Computed values

1. monoclinic BiRh2Sb (P21/c): r2SCAN size of the Sb NMR quadrupolar coupling CQ 113 MHz, highest Sb NQR frequency 31.7 MHz